{"compound": "Mg₂VN₃", "space_group": "Cc", "method": "PBEsol, harmonic", "ω_upper/ω_lower for the first phonon band gap (PBEsol, 1 if none)": 1.01, "PBEsol zero-point energy [meV/atom]": 79.4, "PBEsol vibrational entropy S_vib at 298 K [J/(mol K)]": 86.4, "harmonic lattice specific heat at 298 K computed with the PBEsol functional [J/(mol K)]": 105.0}
{"compound": "LiPt₃", "space_group": "Pm3̄m", "method": "PBEsol", "wavenumber of the lowest-lying optical phonon at the Brillouin zone centre (negative if imaginary) [cm⁻¹]": 120.6, "directionally averaged linear coefficient of thermal expansion (CTE) at 300 K [×10⁻⁶ K⁻¹]": 8.738, "thermodynamic Grüneisen parameter γth at 300 K": 2.039, "constant-pressure heat capacity at 300 K [J/(mol K)]": 94.20, "entropy at 298.15 K [J/(mol K)]": 131.96}